r2SCAN predicts that the (C_O–Si_Ga) defect complex in β-gallium(III) oxide (remark: C_O–Si_Ga(+5) may not be converged) has a metastable (5+/4+) charge transition level above the VBM of 1.65 eV.

r2SCAN gives the hexagonal CaNi4B(10-11) surface in P6/mmm, hexagonal (Ca-terminated, with Ni beneath and, on the other side, Ni-terminated, with Ni and 2 Ni beneath) an avg. surface energy γs of 1.91 J/m^2 and an average tensile surface stress (τ11 + τ22)/2 of 1.3 N/m.

r2SCAN gives SrGaAsO in P63mc (at 300 K) a κL,a of 11 W/(m·K), a lattice thermal conductivity κl in the b direction of 11 W/(m·K) and a lattice thermal conductivity along [001] of 4.9 W/(m·K).

r2SCAN gives cubic La3In5O12 in Ia-3d, cubic a cell volume per atom of 15 Å3/atom.

r2SCAN gives orthorhombic aluminum tantalate in Cmmm, orthorhombic a calculated minimum direct band gap of 2.329 eV.

r2SCAN+rVV10 with HSE06 band edges predicts that Se_Te in hexagonal WMoTe2Se2 in P-6m2, hexagonal (growth conditions most conducive to defect formation) (remark: Its formation energy is below zero at every Fermi level, so either the crystal takes up this defect in bulk, or a competing phase that would limit it isn't listed) has a defect formation energy at the valence band maximum (q = 0) of -0.12 eV.

r2SCAN predicts that hexagonal Ba2Zn2SnSi in P-6m2, hexagonal has an unscreened Drude plasma energy of 2.08 eV, a lowest unscreened intraband plasma energy over electric-field directions of 1.10 eV, a lowest bulk plasmon energy of 10.42 eV, a solar-weighted absorptance of an optically thick sample of 57 %, a visible light transmission (VLT) through a 10 nm film of 42 % and a spectral extent of optical hyperbolicity of 0.00 eV.

r2SCAN + SOC predicts that holes in triclinic Ca2MgAl2Si3O12 in P1, triclinic (remark: The holes are so heavy that they may hop rather than move in bands, which the calculation assumes) has a 900 K Seebeck coefficient when doped to 1e+18 carriers per cubic centimeter of 871 μV K⁻¹, a 900 K Seebeck coefficient when doped to 1e+19 carriers per cubic centimeter of 673 μV K⁻¹, a 900 K Seebeck coefficient when doped to 1e+20 carriers per cubic centimeter of 474 μV K⁻¹ and a 900 K Seebeck coefficient when doped to 1e+21 carriers per cubic centimeter of 275 μV K⁻¹.

r2SCAN predicts that tetragonal V4Ru5Cu in P4/mmm, tetragonal has a cell volume per atom of 13 Å3/atom.

r2SCAN gives MgCdZn4Se6 in Pmm2 a formation energy from the elements of -0.9 eV atom⁻¹.

r2SCAN+rVV10 gives orthorhombic V2Mn3Al in Cmmm, orthorhombic (+1.6% uniaxial deformation along [100], cell otherwise fixed) (remark: doubtful) a density of electronic states g(E) within roughly 0.2 eV on either side of the Fermi level of 0.345 states/eV per atom, a spin polarisation of the electronic states near the Fermi level of 48.01 % and a max. atomic spin moment ms of 3.193 μ_B.

r2SCAN gives La3Pd2Ag4 in C2/m a mean net atomic charge of La from Bader analysis of 1.51 e, a mean net atomic charge of Pd from Bader analysis of -1.04 e and a mean net atomic charge of Ag from Bader analysis of -0.61 e.